DFT results

RbTlCo₂Br₈ (space group P-1) / r2SCAN+U+rVV10 / computed direct gap E_g^dir: 1.08 eV / computed electronic band gap E_g with SOC included: 1.01 eV